{"compound": "hexagonal GeTiO₄", "space_group": "P6̄m2", "method": "DFT-PBEsol", "unit cell volume [Å³]": 271.2, "number of atoms in the cell": 12}
{"compound": "hexagonal Sc₅Sn₃", "space_group": "P6₃/mcm", "method": "MACE-MPA-0 (machine-learned potential)", "unit cell volume (Z = 2) [Å³]": 378.3, "volume per atom [Å³]": 23.64}
{"compound": "tetragonal MgY₂Ag", "space_group": "P4/mmm", "method": "DFT-r2SCAN", "unit-cell volume [Å³]": 102.4, "number of formula units Z": 1}
{"compound": "Ti2VAu", "space_group": "Ama2", "method": "DFT-PBEsol", "cell volume [Å³]": 243.9, "number of formula units Z": 4}